Simulation summary

We ran GW (G0W0 from LDA) on rock salt calcium monosulfide (-0.8% biaxial strain in the (111) plane) and found that its calculated direct gap E_g,dir is 4.939 eV. In experiments on unstrained CaS (NaCl structure, Fm-3m), the smallest direct gap is 5.34 eV (2 K, at X).
We ran the Bethe-Salpeter equation (on r2SCAN's bands) on α-CsCl (Pm-3m) (gap: G0W0) and found that its Bethe-Salpeter binding energy E_b of the first singlet exciton is 0.826 eV, its first bright exciton energy above S_1 is 0.000 meV, its energy of the first non-dark singlet exciton relative to the lowest singlet is 0.000 meV, its total oscillator strength of the first bright excitonic transition is 3.15 per nm³, its oscillator strength f of the lowest-energy bright exciton, maximized over light polarization is 3.1 per nm³ and its energy of the lowest singlet exciton relative to the lowest triplet is 139.9 meV.